Simulation summary

Ti2SiTe6 (#12), -2% equibiaxial strain in (001) | PBE+D3(BJ) | longest distance from Ti to its first shell of neighbours 2.772 Å | strain normal to the (001) plane 1.628 %